First-principles data

formula, symmetry, system, functional, remark, result
ZnAl2Se3S, P1, -, r2SCAN, -, V/N 23 Å³ per atom
NiTh5Se4, I4/m, -, r2SCAN+rVV10, -, spectral position of the reflectivity minimum 430 nm; reflectance at the dip 27 %
LaPdGe2Si, I4mm, "+2% biaxial strain in the (100) plane, other dimensions held", HSE06, without LO-TO splitting, highest-frequency Γ mode without LO–TO splitting 313 cm^-1
MgLa2TiO6, C2/m, +2.4% uniaxial strain along [001], PBEsol, -, "E_strain 5.619 meV/atom; uniaxial stress (+ tensile, − compressive) 6.307 GPa"
Mg4LaCd, P4/mmm, -, PET-OMAD-S (machine-learned potential), -, lowest zone-center optical phonon frequency (negative if imaginary) 64.83 cm^-1
Ta2Mo2CoIrRh2, Pmmm, 1 + 1 superlattice, PBEsol, -, enthalpy of formation -0.3 eV atom⁻¹
NbZn3/SiGe(110) metal-semiconductor junction, -, -, r2SCAN with HSE06 band edges, this method failed its lab check, n-type barrier height 0.62 eV; p-type barrier height 0.41 eV
KGaSe2, C2/c, +0.8% biaxial strain in the (001) plane, r2SCAN, -, lowest zone-center optical phonon frequency (negative if imaginary) 23.47 cm^-1; average ε_∞ 4.173; orientationally averaged refractive index in the long-wavelength limit 2.043
Pt2AlCrO8, Immm, -, r2SCAN, -, stiffness matrix element C44 32.3 GPa; stiffness matrix element C55 166 GPa; stiffness matrix element C66 87.9 GPa
Ba2SrIrO6, C2/m, at 300 K, r2SCAN, -, phonon thermal conductivity (κ_ph) 1.1 W m-1 K-1; κ_L (isotopically pure) 1.1 W m-1 K-1; κ_L at 100 nm grain size 1.0 W m-1 K-1; lattice thermal diffusivity 0.50 mm²/s; ρc_v 2.19 MJ/(m³ K); specific-heat-weighted anharmonic phonon linewidth in percent of frequency 5.3
MnReF6, R-3, -, r2SCAN+U, -, conduction-band effective mass 13.00 mₑ
HgGa4P4Se, R3m, fluorine at the selenium position, r2SCAN with HSE06 band edges, -, (1+/1-) defect level above the top of the valence band 0.62 eV; (1+/1-) defect level below the bottom of the conduction band 1.01 eV
TiNbVW, F-43m, at 6 GPa, OFR2, -, V/N 15 Å³ per atom
HfTi2N3, Immm, -, PBEsol with spin–orbit coupling, -, bulk resistivity at room temperature 18 μΩ cm
NaInSnF6, P312, +1% biaxial strain in the (0001) plane, HSE06, -, lowest zone-center optical phonon frequency (negative if imaginary) 47.22 cm^-1
KNa2CuO2, I4mm, -, HSE06, -, theoretical energy band gap 3.3 eV